DFT results

| Crystal | Space group | Functional | Result |
|---|---|---|---|
| MgCr2S4 | Fd-3m | LAK | unit cell volume (56 atoms) 1084 Å³ |
| Pt$_{4}$MgGa$_{5}$ | Cm | CHGNet 0.3.0 (machine-learned potential) | unit-cell volume (Z = 2) 344.1 Å³ |
| ordered Ba$_{0.5}$Ca$_{0.5}$As | P$\bar{6}$2m | PBEsol | cell volume 364.2 Å³; number of atoms in the cell 12 |
| PtCu6 | Fmmm | r2SCAN | cell volume V 345.8 Å³; number of atoms in the cell 28; volume per atom 12.35 Å³ |
| TiCuAu | P6/mmm | PET-OMAD-S (machine-learned potential) | volume of the unit cell 178.7 Å³; number of formula units Z 4 |
| CaGe$_{2}$Ir$_{2}$ | I4/mmm | HISS | unit cell volume 182.5 Å³; number of formula units Z 2 |
| GeHfO$_{4}$ | P6$_{3}$mc | PBEsol | conventional cell volume (Z = 2) 303.1 Å³; volume per atom 25.26 Å³ |
| MgRuIn | Amm2 | HSE06 | volume of the unit cell (12 atoms) 202.6 Å³; volume per atom 16.89 Å³ |
| RbGaP | C2/m | PBEsol | unit cell volume (Z = 4) 297.7 Å³ |
| CsCl-type RhGa | - | optB88-vdW | volume of the conventional unit cell (2 atoms) 28.40 Å³ |
| SrAu$_{2}$Ge$_{2}$ | I4/mmm | r2SCAN | cell volume (10 atoms) 214.5 Å³ |
| CsTcF$_{6}$ | R$\bar{3}$m | r2SCAN | volume of the conventional unit cell (hexagonal axes, Z = 3) 434.3 Å³ |
| InGa$_{2}$B$_{2}$P$_{5}$ | I$\bar{4}$m2 | PBEsol | unit-cell volume (Z = 2) 344.0 Å³ |
| Sr2FeO4 | I4/mmm | r2SCAN+U+rVV10 | cell volume V (Z = 2) 182.7 Å³ |
| AlB2-type TiB$_{2}$ | - | r2SCAN | conventional cell volume (3 atoms) 25.62 Å³ |
| CsCdGaCl$_{6}$ | P312 | PBEsol+D3(BJ) | cell volume (Z = 1) 269.6 Å³; volume per atom 29.96 Å³ |